DFT results

| Compound | Symmetry | Functional | Result |
|---|---|---|---|
| Tl2PbTe3 | P-3m1, no. 164 | r2SCAN+rVV10 | unit cell volume 197.1 Å³; number of formula units Z 1 |
| NaZr2AsTe2 | R-3m | r2SCAN+rVV10 | volume of the unit cell (hexagonal axes) 448.2 Å³; number of atoms in the cell 18; volume per atom 24.90 Å³ |